First-principles data

formula, space group, method, result
Cd2YSnN, P4/mmm, PBEsol, minimum optical phonon frequency ω_min at the Γ point (imaginary modes negative) -33.16 cm^-1
CaAcZnGa, F-43m, r2SCAN, unscreened plasma energy of the conduction electrons 3.77 eV; lowest plasmon frequency 11.53 eV; −ε′/ε″ (633 nm) 0.12; percentage of solar radiation absorbed by an opaque slab 37 %; visible light transmittance of a 10 nm film 17 %; average interband contribution to Im(ε) in the 800–2500 nm range 34
VFePd6, P4/mmm, r2SCAN, DOS at EF 0.62 per eV per atom
HfNiRh2, P4/mmm, r2SCAN, intraband plasma frequency 4.86 eV; Fermi-surface rms average of vF 4.15 ×10⁵ m/s; product of resistivity and mean free path 9.65 ×10⁻¹⁶ Ω m²; minimum plasma energy ħω_p 4.63 eV; max. plasma freq. 4.98 eV; resistivity × MFP along the best axis 8.94 ×10⁻¹⁶ Ω m²